Calculated properties

formula  symmetry  system  functional  remark  net magnetic moment [μB per atom]
α-sodium manganese dioxide  #12  -  r²SCAN+U  -  0.00
Ir$_{2}$La$_{6}$O  #14  -  r²SCAN  -  0.00
InMo$_{2}$Ti  #139  -  r²SCAN  the magnetic order is undecided  0.12
K$_{3}$Te$_{4}$U  #13  -  r²SCAN+rVV10  -  0.00
Cu$_{3}$In  #225  -  r²SCAN+rVV10  -  0.00
Cu$_{3}$Ti  #221  at the lattice parameters of TiPd$_{3}$  DFT-LDA  -  0.22
Mn$_{3}$STe$_{2}$  #156  at the lattice parameters of Zn$_{3}$STe$_{2}$  r²SCAN  -  2.47
S$_{2}$Te$_{2}$VW  #156  at the lattice parameters of NbWS$_{2}$Te$_{2}$  vdW-DF-cx+SOC  -  0.12